Computed values

PrMo$_6$S$_8$ (space group R$\bar{3}$) / r²SCAN / bulk modulus: 91 GPa
BaMgAgAu (space group R3m) / r²SCAN / bulk modulus: 41 GPa
VNi$_6$Pt (space group P$\bar{6}$m2) / r²SCAN / bulk modulus: 215 GPa
Ca$_5$As$_2$OS (space group Cmc2$_1$) / r²SCAN / bulk modulus: 43 GPa
Ti$_7$Pd$_{11}$In$_2$ (space group P4/mmm) / r²SCAN / bulk modulus: 157 GPa
Na$_6$U$_2$Mo$_4$O$_{21}$ (space group P$\bar{1}$) / r²SCAN / bulk modulus: 42 GPa
InGa$_3$TiSb$_5$ (space group R3m) / PET-OMat-S (machine-learned potential) / bulk modulus: 41 GPa
Au$_7$Pb (space group Fm$\bar{3}$m) / GGA-PBEsol / bulk modulus: 142 GPa
Ca$_5$Au$_4$Ge (space group P4/mmm) / r²SCAN / bulk modulus: 55 GPa
Ba2AgScO4 (space group P4/mmm) / r²SCAN / bulk modulus: 91 GPa
AgInGeSe$_4$ (space group I$\bar{4}$) / r²SCAN+rVV10 / bulk modulus: 32 GPa
Zn$_2$AsI (space group I$\bar{4}$2d) / r²SCAN / bulk modulus: 40 GPa
ZrAu$_2$Al (space group Fm$\bar{3}$m) / GGA-PBEsol / bulk modulus: 153 GPa
Ba$_4$HfO$_6$ (space group R$\bar{3}$c) / r²SCAN / bulk modulus: 84 GPa
WAs$_2$ (space group P6$_3$/mmc) / HSE / bulk modulus: 129 GPa
ScFe2Si2 (space group I4/mmm) / r²SCAN / bulk modulus: 133 GPa